Formula & Space group & Theory & Remark & Result \\
\hline
tetragonal silicon disulfide & I$\bar{4}$2d, No. 122 & r2SCAN & signs depend on the cell's orientation & linear electrooptic coefficient r41 (electronic only) -1.89 pm/V; linear electrooptic coefficient r63 (electronic only) -1.94 pm/V \\
silica & Cc, No. 9 & r2SCAN & signs depend on the cell's orientation & linear electrooptic coefficient r11 (electronic only) -0.37 pm/V; linear electrooptic coefficient r21 (electronic only) 0.22 pm/V; linear electrooptic coefficient r31 (electronic only) 0.18 pm/V; linear electrooptic coefficient r53 (electronic only) 0.18 pm/V; linear electrooptic coefficient r62 (electronic only) 0.22 pm/V; linear electrooptic coefficient r23 (electronic only) 0.11 pm/V \\
SrCa(O$_2$)$_2$ & C2, No. 5 & r2SCAN & signs depend on the cell's orientation & linear electrooptic coefficient r32 (electronic only) 0.47 pm/V; linear electrooptic coefficient r43 (electronic only) 0.56 pm/V; linear electrooptic coefficient r63 (electronic only) -0.44 pm/V; linear electrooptic coefficient r52 (electronic only) -0.38 pm/V; linear electrooptic coefficient r22 (electronic only) 0.35 pm/V; linear electrooptic coefficient r41 (electronic only) -0.42 pm/V \\
Li3SbS3 & Pna21 & r2SCAN & signs depend on the cell's orientation & linear electrooptic coefficient r33 (electronic only) -0.52 pm/V; linear electrooptic coefficient r42 (electronic only) -0.29 pm/V; linear electrooptic coefficient r13 (electronic only) 0.00 pm/V; linear electrooptic coefficient r23 (electronic only) -0.32 pm/V; linear electrooptic coefficient r51 (electronic only) 0.00 pm/V \\
zinc aluminum telluride & I$\bar{4}$, No. 82 & r²SCAN and r²SCAN+rVV10 & signs depend on the cell's orientation & linear electrooptic coefficient r41 (electronic only) -2.94 pm/V; linear electrooptic coefficient r63 (electronic only) -2.95 pm/V; linear electrooptic coefficient r51 (electronic only) 0.36 pm/V; linear electrooptic coefficient r13 (electronic only) 0.36 pm/V \\
lithium triniobate & Cm, No. 8 & r2SCAN & signs depend on the cell's orientation & linear electrooptic coefficient r62 (electronic only) -0.65 pm/V; linear electrooptic coefficient r42 (electronic only) 0.24 pm/V; linear electrooptic coefficient r11 (electronic only) -0.98 pm/V; linear electrooptic coefficient r33 (electronic only) -0.31 pm/V; linear electrooptic coefficient r51 (electronic only) -0.22 pm/V; linear electrooptic coefficient r21 (electronic only) -0.56 pm/V \\
MgCdGe$_2$As$_4$ & I$\bar{4}$, No. 82 & r²SCAN and r²SCAN+rVV10 & signs depend on the cell's orientation & linear electrooptic coefficient r63 (electronic only) -5.52 pm/V; linear electrooptic coefficient r41 (electronic only) -5.23 pm/V; linear electrooptic coefficient r13 (electronic only) 0.11 pm/V; linear electrooptic coefficient r51 (electronic only) 0.11 pm/V \\
Na$_3$BiO$_3$ & I$\bar{4}$3m, No. 217 & r2SCAN & signs depend on the cell's orientation & linear electrooptic coefficient r41 (electronic only) 0.01 pm/V \\
MgScO(BO$_3$) & Pmc2$_1$, No. 26 & r2SCAN & signs depend on the cell's orientation & linear electrooptic coefficient r33 (electronic only) -0.73 pm/V; linear electrooptic coefficient r51 (electronic only) 0.62 pm/V; linear electrooptic coefficient r42 (electronic only) -0.20 pm/V; linear electrooptic coefficient r13 (electronic only) 0.62 pm/V; linear electrooptic coefficient r23 (electronic only) -0.19 pm/V \\
Ba2WMoO8 & I-4 & r2SCAN & signs depend on the cell's orientation & linear electrooptic coefficient r63 (electronic only) 0.00 pm/V; linear electrooptic coefficient r13 (electronic only) -0.03 pm/V; linear electrooptic coefficient r51 (electronic only) -0.03 pm/V; linear electrooptic coefficient r41 (electronic only) 0.00 pm/V \\
SrGeO3 & P212121 & r2SCAN & signs depend on the cell's orientation & linear electrooptic coefficient r63 (electronic only) 0.16 pm/V; linear electrooptic coefficient r52 (electronic only) 0.17 pm/V; linear electrooptic coefficient r41 (electronic only) 0.17 pm/V \\
WMoTe$_4$ & Cmm2, No. 35 & r²SCAN and r²SCAN+rVV10 & signs depend on the cell's orientation & linear electrooptic coefficient r23 (electronic only) 0.48 pm/V; linear electrooptic coefficient r33 (electronic only) 0.10 pm/V; linear electrooptic coefficient r42 (electronic only) 0.20 pm/V; linear electrooptic coefficient r13 (electronic only) -0.08 pm/V; linear electrooptic coefficient r51 (electronic only) -0.08 pm/V \\
tantalum oxyphosphate & Cc, No. 9 & r2SCAN & signs depend on the cell's orientation & linear electrooptic coefficient r33 (electronic only) 1.22 pm/V; linear electrooptic coefficient r31 (electronic only) 0.47 pm/V; linear electrooptic coefficient r53 (electronic only) 0.44 pm/V; linear electrooptic coefficient r13 (electronic only) 0.43 pm/V; linear electrooptic coefficient r51 (electronic only) 0.38 pm/V; linear electrooptic coefficient r11 (electronic only) 0.46 pm/V \\
chalcopyrite copper gallium sulfide & - & r2SCAN & signs depend on the cell's orientation & linear electrooptic coefficient r41 (electronic only) -1.05 pm/V; linear electrooptic coefficient r63 (electronic only) -1.04 pm/V \\
BaAg$_2$GeS$_4$ & I222, No. 23 & r2SCAN & signs depend on the cell's orientation & linear electrooptic coefficient r52 (electronic only) 1.17 pm/V; linear electrooptic coefficient r41 (electronic only) 1.23 pm/V; linear electrooptic coefficient r63 (electronic only) 1.05 pm/V \\
ZnGeAsP & Cc, No. 9 & r2SCAN & signs depend on the cell's orientation & linear electrooptic coefficient r23 (electronic only) -3.73 pm/V; linear electrooptic coefficient r13 (electronic only) 3.74 pm/V; linear electrooptic coefficient r42 (electronic only) -3.63 pm/V; linear electrooptic coefficient r51 (electronic only) 3.61 pm/V; linear electrooptic coefficient r11 (electronic only) -0.73 pm/V; linear electrooptic coefficient r21 (electronic only) 0.12 pm/V \\
Be$_2$SnGeAs$_4$ & I$\bar{4}$, No. 82 & r2SCAN & signs depend on the cell's orientation & linear electrooptic coefficient r63 (electronic only) -1.59 pm/V; linear electrooptic coefficient r41 (electronic only) -1.65 pm/V; linear electrooptic coefficient r51 (electronic only) 0.29 pm/V; linear electrooptic coefficient r13 (electronic only) 0.28 pm/V \\
tin tungstate & P2$_1$3, No. 198 & r2SCAN & signs depend on the cell's orientation & linear electrooptic coefficient r41 (electronic only) -0.05 pm/V \\
InAsSe$_3$ & Cmc2$_1$, No. 36 & r²SCAN and r²SCAN+rVV10 & signs depend on the cell's orientation & linear electrooptic coefficient r51 (electronic only) -2.20 pm/V; linear electrooptic coefficient r33 (electronic only) 2.03 pm/V; linear electrooptic coefficient r13 (electronic only) -1.74 pm/V; linear electrooptic coefficient r23 (electronic only) 0.88 pm/V; linear electrooptic coefficient r42 (electronic only) 0.66 pm/V \\
CaBr$_2$·6H$_2$O & P321, No. 150 & r²SCAN and r²SCAN+rVV10 & signs depend on the cell's orientation & linear electrooptic coefficient r41 (electronic only) 0.00 pm/V; linear electrooptic coefficient r11 (electronic only) -0.14 pm/V \\
SrNbAsO$_6$ & P312, No. 149 & r2SCAN & signs depend on the cell's orientation & linear electrooptic coefficient r22 (electronic only) -0.82 pm/V; linear electrooptic coefficient r41 (electronic only) 0.00 pm/V \\
K$_2$ZnSi$_2$O$_6$ & C222$_1$, No. 20 & r2SCAN & signs depend on the cell's orientation & linear electrooptic coefficient r63 (electronic only) 0.03 pm/V; linear electrooptic coefficient r41 (electronic only) 0.03 pm/V; linear electrooptic coefficient r52 (electronic only) 0.03 pm/V \\
SrZrGe2O7 & C2 & r2SCAN & signs depend on the cell's orientation & linear electrooptic coefficient r43 (electronic only) -0.36 pm/V; linear electrooptic coefficient r32 (electronic only) -0.37 pm/V; linear electrooptic coefficient r41 (electronic only) 0.36 pm/V; linear electrooptic coefficient r52 (electronic only) 0.36 pm/V; linear electrooptic coefficient r61 (electronic only) 0.17 pm/V; linear electrooptic coefficient r63 (electronic only) 0.36 pm/V \\
W$_2$TeSe$_3$ & P3m1, No. 156 & r²SCAN and r²SCAN+rVV10 & signs depend on the cell's orientation & linear electrooptic coefficient r33 (electronic only) -2.18 pm/V; linear electrooptic coefficient r51 (electronic only) -0.19 pm/V; linear electrooptic coefficient r22 (electronic only) 0.23 pm/V; linear electrooptic coefficient r13 (electronic only) -0.08 pm/V \\